First-principles data

Compound	Space group	System	Functional	Remark	Result
orthorhombic InAl3PSb3	Pmm2	-	r2SCAN	-	calculated band gap 0.85 eV
CdAlSbTe	R3m	Al vacancy	r²SCAN+rVV10 with HSE06 band edges	further charges may be stable	ZPL energy for hole capture by the -3 charge state 1.16 eV; Franck–Condon relaxation energy on hole trapping by the -3 charge state 0.16 eV; mean phonon energy of the q → q + 1 hole-capture transition with q = -3 21 meV; lower limit of the Huang-Rhys parameter for hole capture at q = -3 7.7; crossing-point barrier for nonradiative multiphonon hole capture by the center in charge state -3 1.57 eV; PL peak position for radiative hole capture by the -3 charge state 1.00 eV